Computed values

When Ba2Y(CO3)2F3 (space group Pbcn) is calculated with r²SCAN, the shear modulus of elasticity is 29 GPa and the modulus of elasticity is 77 GPa. When FeNa4O3 (space group #9) is calculated with r2SCAN+U, the highest lattice vibrational frequency is 633 cm⁻¹, the ωLO,max at Γ is 633 cm⁻¹, the mean vibrational frequency is 262 cm⁻¹, the Debye temperature from the first moment of the phonon density of states is 502 K, the width of the largest phonon bandgap is 123 cm⁻¹ and the vibrational zero-point energy is 48.7 meV/atom. When the 121Sb Mössbauer spectrum of BaSb2 (space group #7) is calculated with r2SCAN+rVV10, the average isomer shift relative to InSb is -0.79 mm/s. We ran r2SCAN+rVV10 on LaRbSiSe4 (space group #11) and found that its me* along b is 0.63 m_e, its conduction-band effective mass at 4° from the a axis is 1.1 m_e and its electron effective mass me* at 4° from the (001) normal is 7.5 m_e. When Eu2NiN (space group Cmcm) is calculated with r²SCAN, the shear modulus of elasticity is 36 GPa and the modulus of elasticity is 90 GPa. We ran r2SCAN+rVV10 on mixed-valence perovskite AuCsBr3 and found that its Cs 5p orbital occupancy per atom is 6.0, its mean energy of the filled cesium 5p states measured from the valence band edge is -7.52 eV, its Au 5d orbital occupancy per atom is 9.4, its mean energy of the filled gold 5d states measured from the valence band edge is -3.53 eV, its Br 4p orbital occupancy per atom is 5.5 and its mean energy of the filled bromine 4p states measured from the valence band edge is -2.38 eV. We ran r²SCAN on IrMn3 (space group #63) and found that its spontaneous magnetization is 0.81 T and its degree of spin polarisation at the Fermi energy is -39 %. When Rb2Li2ThTe4 (space group C2/m) is calculated with r2SCAN+rVV10, the elastic stiffness C11 is 49.7 GPa, the elastic stiffness C12 is 12.4 GPa, the elastic stiffness C13 is 15.5 GPa, the elastic stiffness C22 is 51.6 GPa, the elastic stiffness C23 is 15.6 GPa and the elastic stiffness C33 is 38.4 GPa.